DFT-r2SCAN predicts that Sc6SnSe4 (space group #63) has a volume of the conventional unit cell (Z = 4) of 948.6 Å³. MACE-MPA-0 (machine-learned potential) gives CdZnAl2Ga2O8 (space group Imm2) a volume of the conventional unit cell of 303.0 Å³ and a number of formula units Z of 2. DFT-PBEsol gives In4YAs3N8 (space group P3m1) a unit cell volume (Z = 1) of 244.0 Å³ and a volume per atom of 15.25 Å³. PET-OMat-S (machine-learned potential) predicts that Ti2VAu (space group #131) has a volume of the conventional unit cell (8 atoms) of 127.4 Å³.